Calculated properties

Q: What does PBEsol give for tetragonal YMnSi [No. 129]?
A: The unit cell volume is 106.4 Å³ and the number of atoms in the cell is 6.

Task: estimate the PBEsol result for rhombohedral InGaO3 [No. 161].
Answer: unit cell volume (hexagonal axes) 331.9 Å³, number of atoms in the cell 30 and volume per atom 11.06 Å³

Task: estimate the SevenNet-l3i5 (machine-learned potential) result for monoclinic HgMoO4 [No. 13].
Answer: unit cell volume (Z = 2) 165.3 Å³

Q: What does PBE give for monoclinic In2Sc3Al3N8 [No. 8]?
A: The unit cell volume is 428.4 Å³ and the number of formula units Z is 2.

Q: What does PBEsol give for TbPdC2 [Amm2]?
A: The unit cell volume (8 atoms) is 107.3 Å³.

Task: estimate the r2SCAN+rVV10 result for monoclinic Co2IrBi [No. 11].
Answer: unit cell volume (8 atoms) 133.8 Å³

Task: estimate the r2SCAN result for monoclinic TiZn2Al5 [No. 12].
Answer: unit cell volume 253.4 Å³ and number of atoms in the cell 16

Task: estimate the PBE result for tetragonal Li2ClF [No. 123].
Answer: unit cell volume 52.80 Å³ and number of formula units Z 1

Task: estimate the GFN1-xTB (tight binding) result for rutile TiO2 [No. 136].
Answer: unit cell volume (Z = 2) 55.57 Å³ and volume per atom 9.262 Å³

Task: estimate the optB88-vdW result for orthorhombic PtNiSi2 [No. 31].
Answer: unit cell volume (8 atoms) 113.8 Å³

Q: What does r2SCAN give for hexagonal BaP2N4 [No. 189]?
A: The unit cell volume (14 atoms) is 184.9 Å³.

Task: estimate the HSEsol result for tetragonal BaTeSe2 [No. 99].
Answer: unit cell volume 121.4 Å³, number of atoms in the cell 4 and volume per atom 30.35 Å³

Task: estimate the r2SCAN+rVV10 result for tetragonal Cs2GaReN4 [No. 82].
Answer: unit cell volume 303.8 Å³ and number of formula units Z 2

Task: estimate the MACE-MPA-0 (machine-learned potential) result for GeSi11 [P3m1].
Answer: unit cell volume 249.3 Å³ and number of formula units Z 1

Q: What does PBEsol give for EuAgSeF [P4/nmm]?
A: The unit cell volume (Z = 2) is 149.8 Å³.

Task: estimate the r2SCAN result for half-Heusler LaPdBi.
Answer: unit cell volume 331.9 Å³, number of atoms in the cell 12 and volume per atom 27.66 Å³